Simulation summary

r²SCAN predicts that Ba3AgGa4 (Pmmn) has a principal EFG component V$_{zz}$ at the Ag site of -13.7 ×10²¹ V/m² and an EFG asymmetry parameter η at the Ag site of 0.51.

r²SCAN gives Sr2Au6Zn3 (R-3c) a principal EFG component V$_{zz}$ at the Sr site of 2.47 ×10²¹ V/m², an EFG asymmetry parameter η at the Sr site of 0.00, a Sr NQCC (absolute value) of 18.2 MHz, a highest-frequency Sr NQR line of 3.03 MHz, a principal EFG component V$_{zz}$ at the Zn site of -3.92 ×10²¹ V/m² and an EFG asymmetry parameter η at the Zn site of 0.88.